DFT results

Q: What does r2SCAN+rVV10 give for the Sc$_2$GeTe$_4$(100) surface in C2/m, No. 12 (terminated by half a layer of Ge over Te)?
A: The calculated surface gap is 0.46 eV.